Calculated properties

PET-OMat-S (machine-learned potential) run on Al5InN4Sb2 (R3) finished: unit cell volume (hexagonal axes, 36 atoms) = 653.3 Å³
DFT (PBE) run on VNiSi (F-43m) finished: conventional cell volume (Z = 4) = 165.4 Å³
r2SCAN meta-GGA run on Ga2Mg3Yb3Ge (P-62m) finished: volume of the conventional unit cell = 204.8 Å³, number of formula units Z = 1
PET-MAD-S 1.6 (machine-learned potential) run on AlZnCuY (R3m) finished: conventional cell volume (hexagonal axes, 12 atoms) = 221.1 Å³, volume per atom = 18.43 Å³
CHGNet 0.3.0 (machine-learned potential) run on SnGe7 (P-43m) finished: unit cell volume = 202.9 Å³, number of atoms in the cell = 8
HSE06 hybrid DFT run on NaNbSe2 (P-6m2) finished: unit-cell volume = 81.17 Å³, number of atoms in the cell = 4, volume per atom = 20.29 Å³
DFT (PBEsol) run on BAlN2 (P3m1) finished: cell volume (4 atoms) = 32.85 Å³
r2SCAN+rVV10 run on SnHgTl2Se4 (C222) finished: conventional cell volume (16 atoms) = 460.0 Å³